DFT results

r2SCAN meta-GGA gives Al2PdLa8 [C2/m, No. 12] a unit cell volume of 682.7 Å³ and a number of atoms in the cell of 22. MACE-MPA-0 (machine-learned potential) gives CdLiCsO2 [P3m1, No. 156] a conventional cell volume (Z = 1) of 87.53 Å³. r2SCAN meta-GGA gives post-perovskite MgSiO3 a cell volume (20 atoms) of 162.4 Å³. DFT (PBEsol) gives GaHgRbF6 [P312, No. 149] a unit cell volume of 164.0 Å³ and a number of atoms in the cell of 9. PET-OMat-S (machine-learned potential) predicts that InB2NAs2 [P3m1, No. 156] has a conventional cell volume of 179.0 Å³ and a number of formula units Z of 2. r2SCAN+rVV10 predicts that BiAuBa [P63/mmc, No. 194] has a unit-cell volume of 193.4 Å³ and a number of atoms in the cell of 6. r2SCAN meta-GGA predicts that In2MgSiSe6 [R-3, No. 148] has a unit-cell volume (hexagonal axes) of 701.4 Å³ and a number of formula units Z of 3. r2SCAN meta-GGA gives MoFeNaO5 [C2/c, No. 15] a volume of the unit cell (Z = 4) of 419.5 Å³. r2SCAN+rVV10 predicts that Mn6P2Se3 [R3m, No. 160] has a unit cell volume (hexagonal axes, Z = 3) of 592.7 Å³. DFT (PBEsol) gives NiAg2GeO4 [Pmm2, No. 25] a unit cell volume of 93.50 Å³ and a number of formula units Z of 1. DFT (PBEsol) gives Ga2In3As5 [Cm, No. 8] (remark: doubtful: it relaxed to a cell whose proportions differ from the given one's by over 8%) a unit cell volume of 520.4 Å³ and a number of formula units Z of 2. r2SCAN meta-GGA predicts that Ga3Rh4Hf [P4/mmm, No. 123] has a volume of the unit cell (Z = 1) of 115.3 Å³.